DFT results

| crystal | symmetry | system | theory | result |
|---|---|---|---|---|
| orthorhombic BaBiSn2 | Cmcm, orthorhombic | - | r²SCAN+rVV10 | energy above the ground-state hull 62 meV/atom; cohesive energy (E_coh) 3.44 eV/atom; N(E_F) 0.32 per eV per atom; γ_bare 3.08 mJ/(mol K²); density 7.05 g/cm3; SOC-corrected formation energy -0.517 eV/atom |
| cubic In2LiPd | Fm-3m, cubic | - | PBEsol | lowest ω_opt(Γ) (< 0 if imaginary) 124.1 cm^-1; direction-averaged CLTE at 300 K 19.38 10⁻⁶/K; thermodynamic Grüneisen parameter γ_th at 300 K 2.123; Cp (300 K) 97.84 J/(mol K); entropy at 298.15 K 151.12 J/(mol K) |
| CaFe2O4-type In2O4Sr | - | - | r2SCAN | phonon contribution to the entropy (T = 50 K) 9.1 J/(mol K); phonon contribution to the entropy (T = 100 K) 38.5 J/(mol K); phonon contribution to the entropy (T = 200 K) 102.2 J/(mol K); phonon contribution to the entropy (T = 298 K) 155.4 J/(mol K); phonon contribution to the entropy (T = 600 K) 264.6 J/(mol K); phonon contribution to the entropy (T = 1000 K) 351.4 J/(mol K) |
| cubic Ga2OSc6 | Fm-3m, cubic | - | PET-OMAD-S (machine-learned potential) | lowest ω_opt(Γ) (< 0 if imaginary) 75.51 cm^-1; direction-averaged CLTE at 300 K 11.93 10⁻⁶/K; thermodynamic Grüneisen parameter γ_th at 300 K 1.392; Cp (300 K) 207.90 J/(mol K); entropy at 298.15 K 264.69 J/(mol K) |
| hexagonal HoMn6Sn6 | P6/mmm, hexagonal | - | r2SCAN | phonon contribution to the entropy (T = 50 K) 58 J/(mol K); phonon contribution to the entropy (T = 100 K) 183 J/(mol K); phonon contribution to the entropy (T = 200 K) 370 J/(mol K); phonon contribution to the entropy (T = 298 K) 493 J/(mol K); phonon contribution to the entropy (T = 600 K) 714 J/(mol K); phonon contribution to the entropy (T = 1000 K) 879 J/(mol K) |
| hexagonal Al3In2SnSr5 | P-6m2, hexagonal | - | r2SCAN | energy above the ground-state hull 17 meV/atom; cohesive energy (E_coh) 3.03 eV/atom; N(E_F) 0.39 per eV per atom; γ_bare 10.0 mJ/(mol K²); density 4.36 g/cm3; SOC-corrected formation energy -0.501 eV/atom |
| Sr2Pd3Zn | P63/mmc | - | r2SCAN | energy above the ground-state hull 31 meV/atom; cohesive energy (E_coh) 3.51 eV/atom; N(E_F) 0.39 per eV per atom; γ_bare 5.46 mJ/(mol K²); density 7.58 g/cm3 |
| trigonal Al2CaMgPt2 | P-3m1, trigonal | - | r2SCAN | energy above the ground-state hull 31 meV/atom; cohesive energy (E_coh) 4.67 eV/atom; N(E_F) 0.41 per eV per atom; γ_bare 5.76 mJ/(mol K²); density 7.43 g/cm3; SOC-corrected formation energy -0.924 eV/atom |
| tetragonal GaNbZr2 | P4/mmm, tetragonal | - | r2SCAN | energy above the ground-state hull 106 meV/atom; cohesive energy (E_coh) 5.45 eV/atom; N(E_F) 1.11 per eV per atom; γ_bare 10.48 mJ/(mol K²); density 7.32 g/cm3 |
| V6PS | Pm-3 | double counting: fixed, bands: pbesol, kelvin: 600 | PBEsol+DMFT at 600 K with a fixed double counting | magnetic-ion contribution to the states at the poorer edge of the DMFT gap (0 if there is no gap or a wide band sets it) 0.00 %; electronic heat capacity coefficient by DMFT 11.2 mJ/(mol K²) |
| tetragonal BMg2Pd2Pt4 | I4/mmm, tetragonal | - | r2SCAN | energy above the ground-state hull 0.0 meV/atom; cohesive energy (E_coh) 5.19 eV/atom; N(E_F) 0.38 per eV per atom; γ_bare 8.10 mJ/(mol K²); density 13.29 g/cm3; SOC-corrected formation energy -0.665 eV/atom |
| Hf3Ag5 | P4/mmm | - | r2SCAN | energy above the ground-state hull 79 meV/atom; cohesive energy (E_coh) 4.18 eV/atom; N(E_F) 0.60 per eV per atom; γ_bare 11.36 mJ/(mol K²); density 11.72 g/cm3; SOC-corrected formation energy -0.003 eV/atom |